Simulation summary

With r²SCAN, we obtain for orthorhombic BaCeO₃ (space group Imma, No. 74) a M_tot per f.u. of 0.00 μB.
With r2SCAN+rVV10, we obtain for triclinic EuMgHg₁₀Se₄S₈ (space group P1, No. 1) (remark: the magnetic order is undecided) a total magnetic moment per formula unit of 6.83 μB.